| crystal | functional | remark | result |
|---|---|---|---|
| bilayer ZrTiTe4 | r2SCAN+rVV10 | - | normal traction–separation stiffness 57.0 GPa/nm; shear stiffness 22.4 GPa/nm; interlayer gap d_gap (nucleus to nucleus) 3.17 Å |
| YOCl (2L) | r2SCAN+rVV10 | this method failed a lab check: normal stiffness | normal traction–separation stiffness 42.3 GPa/nm |
| SbAsO4 (2L) | r2SCAN+rVV10 | this method failed a lab check: normal stiffness | normal traction–separation stiffness 102 GPa/nm |
| AgGaP2Se6 (2L) | r2SCAN+rVV10 | - | normal traction–separation stiffness 45.3 GPa/nm; shear stiffness 13.4 GPa/nm; interlayer gap d_gap (nucleus to nucleus) 3.29 Å |
| Ta2PtSe7 (2L) | r2SCAN+rVV10 | - | normal traction–separation stiffness 58.7 GPa/nm; shear stiffness 15.0 GPa/nm; interlayer gap d_gap (nucleus to nucleus) 0.783 Å |